Within DFT (r2SCAN), LaCu2ZnAl (space group I-4m2) is found to have an energy above the convex hull of 59 meV atom⁻¹, an E$_{coh}$ of 3.67 eV atom⁻¹, an electronic density of states at the Fermi level N(E$_{F}$) of 0.82 per eV per atom, a Sommerfeld parameter γ from the bare DOS at E$_{F}$ of 9.65 mJ/(mol K²) and a theoretical density of 6.47 g cm⁻³.

AgLa$_{8}$Sn$_{2}$ (space group #12) was studied in DFT (r2SCAN), where its energy above the convex hull equals 42 meV atom⁻¹, its E$_{coh}$ equals 4.12 eV atom⁻¹, its electronic density of states at the Fermi level N(E$_{F}$) equals 1.04 per eV per atom, its Sommerfeld parameter γ from the bare DOS at E$_{F}$ equals 27.0 mJ/(mol K²), its theoretical density equals 6.58 g cm⁻³ and its formation energy per atom including spin-orbit coupling equals -0.413 eV atom⁻¹.

ordered Ba$_{0.75}$Sr$_{0.25}$O (space group #221) (temperature: 300) was studied in self-consistent phonons (a learned potential corrected by r2SCAN, on DFT's structure as the potential relaxed it when warm), where its F$_{vib}$(300 K, SCPH, r2SCAN-corrected MLIP) equals -25.0 meV atom⁻¹, its vibrational entropy at 300 K by SCPH in a potential corrected to r2SCAN equals 68.0 J/(mol K), its onset temperature of phonon stability (SCPH, ML potential corrected to r²SCAN) equals 60 K and its degree of anharmonicity σ at 300 K from SCPH with a machine-learned potential corrected to r2SCAN, neglecting zero-point vibrations equals 0.36.

InAsTeSe glass (atomic ratio In:As:Te:Se = 17:21:9:53) was studied in r2SCAN+rVV10 (remark: a learned potential made the glass), where its phonon contribution to the entropy at 300 K equals 5.16 k_B per atom and its ZPVE equals 23.8 meV atom⁻¹.

Within DFT (r2SCAN), CaCu$_{2}$Ga$_{4}$Y (space group #38) is found to have an energy above the convex hull of 41 meV atom⁻¹, an E$_{coh}$ of 3.66 eV atom⁻¹, an electronic density of states at the Fermi level N(E$_{F}$) of 0.25 per eV per atom, a Sommerfeld parameter γ from the bare DOS at E$_{F}$ of 4.72 mJ/(mol K²) and a theoretical density of 6.26 g cm⁻³.

Within PBEsol+DMFT, Sc2NiAl (space group Pmm2) is found to have an electronic heat capacity coefficient of 5.008 mJ/(mol K²).

Within DFT (r2SCAN), Cu$_{2}$Sr$_{2}$Zn (space group #71) is found to have an energy above the convex hull of 40 meV atom⁻¹, an E$_{coh}$ of 2.67 eV atom⁻¹, an electronic density of states at the Fermi level N(E$_{F}$) of 0.48 per eV per atom, a Sommerfeld parameter γ from the bare DOS at E$_{F}$ of 5.65 mJ/(mol K²) and a theoretical density of 4.94 g cm⁻³.

Within r2SCAN+U, A-site-ordered perovskite Cu$_{3}$Fe$_{4}$GdO$_{12}$ is found to have a constant-volume heat capacity (Cv, 50 K) of 42 J/(mol K), a constant-volume heat capacity (Cv, 100 K) of 138 J/(mol K), a constant-volume heat capacity (Cv, 200 K) of 296 J/(mol K), a constant-volume heat capacity (Cv, 298 K) of 380 J/(mol K), a constant-volume heat capacity (Cv, 600 K) of 464 J/(mol K) and a constant-volume heat capacity (Cv, 1000 K) of 486 J/(mol K).

Ba2GaTaO6 (space group P4/mmm) was studied in DFT (r2SCAN), where its wavenumber of the lowest-lying optical phonon at the Brillouin zone centre (negative if imaginary) equals 83.07 cm-1, its directionally averaged linear coefficient of thermal expansion (CTE) at 300 K equals 10.75 ppm/°C, its Grüneisen constant γ at 300 K equals 2.028, its heat capacity C$_{p}$ at 300 K equals 209.1 J/(mol K) and its 298.15 K entropy equals 232.6 J/(mol K).

O$_{7}$RuSnSr$_{3}$ (space group #107) was studied in DFT (r2SCAN), where its energy above the convex hull equals 32 meV atom⁻¹, its E$_{coh}$ equals 5.28 eV atom⁻¹, its electronic density of states at the Fermi level N(E$_{F}$) equals 0.19 per eV per atom, its Sommerfeld parameter γ from the bare DOS at E$_{F}$ equals 5.4 mJ/(mol K²), its theoretical density equals 6.02 g cm⁻³ and its formation energy per atom including spin-orbit coupling equals -2.376 eV atom⁻¹.

Al$_{5}$ScTi$_{2}$ (space group #139) was studied in DFT (r2SCAN), where its energy above the convex hull equals 22 meV atom⁻¹, its E$_{coh}$ equals 4.38 eV atom⁻¹, its electronic density of states at the Fermi level N(E$_{F}$) equals 0.54 per eV per atom, its Sommerfeld parameter γ from the bare DOS at E$_{F}$ equals 10.24 mJ/(mol K²) and its theoretical density equals 3.44 g cm⁻³.

Within DFT (r2SCAN), As$_{2}$Cr$_{2}$HNa$_{2}$ (space group #139) is found to have an energy above the convex hull of 0.0 meV atom⁻¹, an E$_{coh}$ of 2.96 eV atom⁻¹, an electronic density of states at the Fermi level N(E$_{F}$) of 0.11 per eV per atom, a Sommerfeld parameter γ from the bare DOS at E$_{F}$ of 1.75 mJ/(mol K²) and a theoretical density of 4.30 g cm⁻³.